At the HSE06 level, the Y$_3$In$_5$S$_{12}$(001) surface (P2$_1$/m) (terminated by S over InS, from the bulk band edges) shows a surface electron affinity of 4.64 eV.
According to LDA, Sn$_3$TeSe$_5$ (R3) (-0.75% biaxial strain in the (0001) plane) has a lowest optical phonon at the zone centre (negative if imaginary) of 54.88 cm⁻¹.
At the r2SCAN level, Sr$_2$CoO$_4$ (I4/mmm) shows a formation energy of -2.29 eV/atom.
At the r2SCAN level, MoFeGe (F$\bar{4}$3m) (at 600 K) shows a cubic forces at classical thermal displacements percent of harmonic of 15, a four phonon percent of heat carrying phonons scattering of 6 and a tunnelling percent of conductivity of 1.
According to r²SCAN + spin-orbit coupling, Ca$_4$MgSe$_5$ (R$\bar{3}$m) has a r2SCAN gap with the coupling of 2.41 eV.
At the r2SCAN level, Ag$_4$Zn$_2$F$_9$ (C2/c) shows a nearest neighbours (Zn–F) of 1.96 Å and a nearest neighbours (Ag–F) of 2.23 Å.
According to r2SCAN, Dy$_3$InS$_6$ (Pnnm) has an elastic constant (C11) of 131 GPa, an elastic constant (C12) of 70.4 GPa, an elastic constant (C13) of 50.7 GPa, an elastic constant (C22) of 152 GPa, an elastic constant (C23) of 53.1 GPa and an elastic constant (C33) of 160 GPa.
At the r2SCAN level, Na4MgF6 (R-3c) shows a field gradient Vzz (Mg) of 0.028 ×10²¹ V/m², a field gradient's asymmetry (Mg) of 0.00, a quadrupole coupling size (Mg) of 0.136 MHz, a highest NQR line (Mg) of 0.041 MHz, a field gradient Vzz (F) of 1.36 ×10²¹ V/m² and a field gradient's asymmetry (F) of 0.68.